Simulation summary

## Co1 P1 Pt1 in P4/nmm, #129
DFT-r2SCAN results
mean net atomic charge of Co from Bader analysis: 0.20 e
mean net atomic charge of Pt from Bader analysis: -0.14 e
mean net atomic charge of P from Bader analysis: -0.06 e

## MoPt12In3 in P4/mmm, neutral In vacancy (site 2 of 2), 32-atom cell
SCAN+rVV10 results
electronic density of states near the Fermi level (within about 0.4 eV): 0.660 states/eV per atom

## Co4 La1 Zn1 in P$\bar{6}$m2, #187, neutral vacancy on the zinc sublattice, Zn-rich
DFT-r2SCAN results
remark: Another defect let the crystal relax to a form that is 8 meV per atom lower, so the crystal may be unstable, though in a metal so small a gain may come from the sampling of k-points
formation energy before relaxation: 1.42 eV
net moment change: 1.1 μ_B

## PtAu5Cu6 in Immm
r2SCAN+SOC results
remark: doubtful: it includes the strain energy of another functional's geometry
formation enthalpy: -0.10 eV per atom

## Co1 Fe1 Se4 in P2$_{1}$/c, #14
DFT-r2SCAN results
Fe–Se nearest-neighbor distance: 2.39 Å
Co–Se nearest-neighbor distance: 2.45 Å

## langbeinite-type Cs$_{2}$Ca$_{2}$Be$_{3}$F$_{12}$
DFT-r2SCAN results
hull distance: 0.0 meV/atom
crystal binding energy relative to isolated atoms: 5.13 eV per atom
density: 3.31 g/cm^3

## Ag1 F3 Na2 in P$\bar{3}$m1, #164
PET-MAD-S 1.6+D3(BJ) (machine-learned potential) results
elastic stiffness c44: 8.96 GPa
ν$_{VRH}$: 0.386

## C$_{21}$H$_{15}$BiO$_{6}$ in R3, #146
r2SCAN+rVV10 results
elastic stiffness C15: 1.4 GPa